Calculated properties

Calculations on Ti4FeAu3 (P4/mmm) with DFT (PBEsol) yield a density of states within about 0.2 eV of the Fermi energy of 1.122 states/eV per atom. With AM05, we obtain for GaPd5Zr (P4/mmm) (-1% uniaxial strain along [001]) a density of states within about 0.2 eV of the Fermi energy of 0.175 states/eV per atom. Calculations on Cu4Ca3Sr (P3m1) (-2% uniaxial strain along [1-100]) with r2SCAN meta-GGA yield a density of states within about 0.2 eV of the Fermi energy of 0.527 states/eV per atom, a total energy per atom referenced to zero strain of 1.995 meV/atom and an axial stress under uniaxial loading (tensile positive) of -1.039 GPa. Calculations on Mn3Co (I4/mmm) with DFT (PBEsol) yield a density of states within about 0.2 eV of the Fermi energy of 1.443 states/eV per atom. With DFT (PBEsol), we obtain for Cr2KF7 (Cmmm) (remark: not the ground state) a density of states within about 0.2 eV of the Fermi energy of 0.228 states/eV per atom, a spin polarisation near the Fermi level of 100 % and a largest local magnetic moment (spin contribution) of 2.538 μ_B. With HSEsol, we obtain for CsCl-type SnTe (at 2 GPa) a density of states within about 0.2 eV of the Fermi energy of 0.580 states/eV per atom and a Fermi-surface average of v_F of 9.573 10⁵ m/s. Calculations on InRu4Hf5 (P4/mmm) with SCAN+rVV10 yield a density of states within about 0.2 eV of the Fermi energy of 0.394 states/eV per atom. Calculations on AuZrCl6 (P-1) (-3% biaxial strain in the (010) plane) with r²SCAN+D3(BJ) yield a density of states within about 0.2 eV of the Fermi energy of 0.568 states/eV per atom, a total energy per atom referenced to zero strain of 10.90 meV/atom and a mean in-plane normal stress in the tension-positive convention of -2.391 GPa. With DFT-LDA, we obtain for the (010) surface plane of Ti3Zr2C5 (Immm) (8.9 Å film) a density of states within about 0.2 eV of the Fermi energy of 0.173 states/eV per atom. With HSE06 hybrid DFT, we obtain for CuAg2Mo2 (I4mm) (+2.4% uniaxial strain along [001]) a density of states within about 0.2 eV of the Fermi energy of 0.583 states/eV per atom, a total energy per atom referenced to zero strain of 2.888 meV/atom and an axial stress under uniaxial loading (tensile positive) of 0.782 GPa. Calculations on Pt2MnSb (I4/mmm) with optB86b-vdW+SOC yield a density of states within about 0.2 eV of the Fermi energy of 0.552 states/eV per atom, a largest local magnetic moment (spin contribution) of 3.587 μ_B and a largest single-atom μ_orb (magnitude) of 0.011 μ_B. With HSE06 hybrid DFT, we obtain for W2Ta (Fd-3m) (on the lattice of TaV2) a density of states within about 0.2 eV of the Fermi energy of 0.581 states/eV per atom. Calculations on Zn2PtGe (P63/mmc) (+3% biaxial strain in the (0001) plane, other dimensions held) with MGGAC yield a density of states within about 0.2 eV of the Fermi energy of 0.167 states/eV per atom. With r2SCAN meta-GGA, we obtain for Al2Pd4Mg3 (P-3m1) a density of states within about 0.2 eV of the Fermi energy of 0.335 states/eV per atom. Calculations on the (110) surface of Ba4PtAg2 (C2/m) (13.5 Å film) with HSE12s yield a density of states within about 0.2 eV of the Fermi energy of 0.562 states/eV per atom. With DFT (PBEsol), we obtain for Ga2Na5 (R-3m) (on the lattice of Na5Sn2) a density of states within about 0.2 eV of the Fermi energy of 0.510 states/eV per atom. Calculations on CdPdSr2 (P4/mmm) with SCAN yield a density of states within about 0.2 eV of the Fermi energy of 0.532 states/eV per atom. With HSE06 hybrid DFT, we obtain for Ir4MnNd2As3 (P-4m2) a density of states within about 0.2 eV of the Fermi energy of 0.305 states/eV per atom, a spin polarisation near the Fermi level of 1.78 % and a largest local magnetic moment (spin contribution) of 4.045 μ_B. Calculations on GaSrSi (Pmmm) with r²SCAN+SOC yield a density of states within about 0.2 eV of the Fermi energy of 0.334 states/eV per atom. With SCAN, we obtain for SnCuNb4 (I422) a density of states within about 0.2 eV of the Fermi energy of 0.769 states/eV per atom. Calculations on TiPt2SSe5 (P3m1) (+3% biaxial strain in the (0001) plane) with r²SCAN+D3(BJ) yield a density of states within about 0.2 eV of the Fermi energy of 0.212 states/eV per atom, a total energy per atom referenced to zero strain of 18.75 meV/atom and a mean in-plane normal stress in the tension-positive convention of 4.715 GPa. With r2SCAN meta-GGA, we obtain for Ti2Hf (P6/mmm) a density of states within about 0.2 eV of the Fermi energy of 0.770 states/eV per atom, a Fermi-surface average of v_F of 2.531 10⁵ m/s, a free-carrier plasma energy averaged over all directions of 2.763 eV, a Drude ħω_p (ab-plane component) of 2.837 eV, an unscreened plasma frequency along c of 2.609 eV and a ⟨ρλ⟩ (orientational average) of 18.78 10⁻¹⁶ Ω m². With r²SCAN+D3(BJ), we obtain for NbSiSe (P4/nmm) a density of states within about 0.2 eV of the Fermi energy of 0.394 states/eV per atom. Calculations on Ta2SiGe3 (Cm) (on the lattice of Mo2SiGe3) with DFT-LDA yield a density of states within about 0.2 eV of the Fermi energy of 0.262 states/eV per atom. Calculations on Ta2Pd (I4/mmm) with DFT (PBEsol) yield a density of states within about 0.2 eV of the Fermi energy of 0.879 states/eV per atom, a Fermi-surface average of v_F of 4.063 10⁵ m/s, a free-carrier plasma energy averaged over all directions of 5.847 eV, a Drude ħω_p (ab-plane component) of 6.000 eV, an unscreened plasma frequency along c of 5.529 eV and a ⟨ρλ⟩ (orientational average) of 7.131 10⁻¹⁶ Ω m². Calculations on HfAs (P4/nmm) with MS1 yield a density of states within about 0.2 eV of the Fermi energy of 0.414 states/eV per atom and a Fermi-surface average of v_F of 6.609 10⁵ m/s. With WC, we obtain for RhP (Pnma) a density of states within about 0.2 eV of the Fermi energy of 0.460 states/eV per atom. Calculations on NiTa2 (P4/nmm) with r2SCAN meta-GGA yield a density of states within about 0.2 eV of the Fermi energy of 0.896 states/eV per atom. Calculations on CeS (Fm-3m) with DFT (PBEsol) yield a density of states within about 0.2 eV of the Fermi energy of 2.613 states/eV per atom, a Fermi-surface average of v_F of 1.106 10⁵ m/s, a G_H of 55.19 GPa, an E_Hill of 139.9 GPa, a single-crystal elastic constant C11 of 271.8 GPa and a single-crystal elastic constant C12 of 14.42 GPa. Calculations on GaZnHf4N2 (P-6m2) with optB88-vdW yield a density of states within about 0.2 eV of the Fermi energy of 0.315 states/eV per atom. Calculations on Sn2Au (Pnnm) (+4.5% biaxial strain in the (010) plane) with LDA (VWN) yield a density of states within about 0.2 eV of the Fermi energy of 0.443 states/eV per atom. With r2SCAN meta-GGA, we obtain for Bi2MnO6 (P-31m) (remark: not the ground state) a density of states within about 0.2 eV of the Fermi energy of 0.325 states/eV per atom, a spin polarisation near the Fermi level of -4.12 % and a largest local magnetic moment (spin contribution) of 2.951 μ_B.